Calculated properties

r²SCAN gives Co3Ni2Pd (space group #12) a unit-cell volume (24 atoms) of 275.0 Å³. HSE gives La2W3O12 (space group #15) a unit cell volume of 1043 Å³ and a number of atoms in the cell of 68. r2SCAN+SOC predicts that TiVGe4 (space group #22) has a cell volume V (Z = 4) of 362.9 Å³. r²SCAN gives HfZrNiP (space group #11) a unit cell volume of 131.2 Å³ and a number of formula units Z of 2. GGA-PBEsol gives Hf2Au (space group #139) a unit cell volume (Z = 2) of 118.4 Å³ and a volume per atom of 19.73 Å³. HISS gives SrMnZnP (space group #129) (remark: doubtful) a unit cell volume (8 atoms) of 192.5 Å³. r²SCAN predicts that GeTaN3 (space group C2/m) has a conventional cell volume of 231.4 Å³, a number of formula units Z of 4 and a volume per atom of 11.57 Å³. r2SCAN+rVV10 predicts that C3H7N4Cl (space group C2/c) has a unit cell volume (Z = 4) of 560.4 Å³. GGA-PBE predicts that Na2MoO4 (space group #227) has a cell volume V of 783.4 Å³ and a number of atoms in the cell of 56. r²SCAN gives Zn3In2O6 (space group #1) a unit-cell volume (44 atoms) of 553.5 Å³ and a volume per atom of 12.58 Å³. GGA-PBEsol predicts that SrCd2As2 (space group #164) has a unit cell volume of 125.3 Å³ and a number of atoms in the cell of 5. rSCAN predicts that Bi2InGaO6 (space group P-6m2) has a unit cell volume of 143.1 Å³ and a number of formula units Z of 1. MACE-MPA-0 (machine-learned potential) predicts that Be5Hf (space group #191) has a volume of the conventional unit cell (Z = 1) of 61.07 Å³. r²SCAN gives Zn2SiO4 (space group #148) a unit-cell volume (hexagonal axes) of 1564 Å³, a number of atoms in the cell of 126 and a volume per atom of 12.41 Å³. optB88-vdW predicts that orthorhombic Sb2Se3 (space group #62) has a volume of the unit cell (20 atoms) of 564.6 Å³. PET-OMat-S (machine-learned potential) predicts that ErMo5 (space group #123) has a volume of the unit cell (6 atoms) of 104.1 Å³. GGA-PBEsol gives CaZrPt2 (space group #123) a conventional cell volume of 79.35 Å³ and a number of formula units Z of 1. MACE-MPA-0 (machine-learned potential) predicts that AgCu2Al (space group Pmmn) has a volume of the conventional unit cell (Z = 2) of 112.0 Å³. PET-OMAD-S (machine-learned potential) predicts that BaSrO2 (space group #123) has a unit cell volume of 76.11 Å³, a number of formula units Z of 1 and a volume per atom of 19.03 Å³. r²SCAN gives Li2PtAl2 (space group I4/mmm) a unit-cell volume of 153.4 Å³ and a number of formula units Z of 2. GGA-PBEsol gives CdSe2O5 (space group #15) a cell volume of 479.6 Å³ and a number of formula units Z of 4. r2SCAN+rVV10 gives MgZrSe3 (space group #74) a cell volume of 2033 Å³ and a number of atoms in the cell of 80. HSEsol gives CuBeP (space group #216) a volume of the unit cell (12 atoms) of 149.5 Å³ and a volume per atom of 12.46 Å³. GGA-PBEsol gives YMoN3 (space group P21/m) a unit cell volume (Z = 2) of 151.0 Å³. GGA-PBE predicts that Tl5Cl4I (space group #123) has a unit cell volume of 354.7 Å³ and a number of formula units Z of 1. SevenNet-l3i5 (machine-learned potential) predicts that TeSnO4 (space group #65) has a unit cell volume of 164.4 Å³ and a number of formula units Z of 2. r2SCAN+U gives ZnMoO3 (space group #167) a cell volume (hexagonal axes, Z = 6) of 334.5 Å³. PET-OMAD-S (machine-learned potential) gives ZrV (space group #129) a unit cell volume of 69.86 Å³ and a number of atoms in the cell of 4. r2SCAN+rVV10 predicts that RaPb2I6 (space group C2/m) has a cell volume V (18 atoms) of 837.7 Å³. r²SCAN gives Ca2MnReO6 (space group #146) a conventional cell volume (hexagonal axes, 30 atoms) of 354.6 Å³. r²SCAN predicts that ordered SrMg0.5Hg1.5 (space group #8) has a unit-cell volume (12 atoms) of 342.9 Å³. mBEEF gives ZrCu2Hg (space group Fm-3m) a unit cell volume of 252.6 Å³ and a number of atoms in the cell of 16.